Calculated properties

Task: estimate the r²SCAN result for GeO5SrZr [C2/c].
Answer: molar heat capacity at constant volume at 50 K 28.0 J/(mol K), molar heat capacity at constant volume at 100 K 69.6 J/(mol K), molar heat capacity at constant volume at 200 K 124.0 J/(mol K), molar heat capacity at constant volume at 298 K 152.8 J/(mol K), molar heat capacity at constant volume at 600 K 184.8 J/(mol K) and molar heat capacity at constant volume at 1000 K 193.6 J/(mol K)